According to GGA-PBEsol, RhIr2Te6 [C2/m] has a bulk modulus of 97 GPa.

According to r2SCAN meta-GGA, La5Pb3S [P63/mcm] has a bulk modulus of 55 GPa.

At the r2SCAN+rVV10 level, Ir1 Pd1 Te4 [P2/m] shows a bulk modulus of 60 GPa.

According to r2SCAN meta-GGA, C1 Fe1 Mg1 Rh2 [P4/mmm] has a bulk modulus of 189 GPa.

According to r2SCAN meta-GGA, ScMgPd4Sn2 [R-3m] has a bulk modulus of 130 GPa.

According to r2SCAN meta-GGA, In3 Ti4 [P6<sub>3</sub>/m] has a bulk modulus of 94 GPa.

At the r2SCAN meta-GGA level, In1 La2 Ni2 [Cmmm] shows a bulk modulus of 65 GPa.

According to r2SCAN meta-GGA, Cd3 Cu1 Pd5 [I4mm] has a bulk modulus of 141 GPa.